1. Na5NdW4O16 (I41/a): r2SCAN energy separation between the two highest valence bands 0.00 eV
2. cubic Laves phase Al2Sc, (100) facet: r2SCAN surface energy σ 1.5 J/m²